Within r2SCAN+rVV10, GeSbI2 (P-3m1) is found to have a total spin moment of 0.00 μB/formula unit.

ScRuP (P-62m) was studied in DFT (r2SCAN), where its total spin moment equals 0.00 μB/formula unit.

Within hybrid DFT (HSE06), LuBiF6 (P-6) is found to have a total spin moment of 0.00 μB/formula unit.

AgZnInSe3 (I-42d) was studied in r2SCAN+rVV10, where its total spin moment equals 0.00 μB/formula unit.

Within DFT (r2SCAN), Sc2SbAs (R-3m) is found to have a total spin moment of 0.00 μB/formula unit.

Within DFT (r2SCAN), SrAlSn (P63mc) is found to have a total spin moment of 0.00 μB/formula unit.

Within r2SCAN+rVV10, Zr5Al3 (P63/mcm) is found to have a total spin moment of 0.00 μB/formula unit.

Within DFT-PBEsol, ZrMnAu (C2/m) (remark: another spin order may be lower) is found to have a total spin moment of 2.89 μB/formula unit.